Calculated properties

Be1 Mn1 Te2 (I-42d); PBEsol (remark: not the ground state); volume of the unit cell: 414.5 Å³; number of formula units Z: 4; volume per atom: 25.91 Å³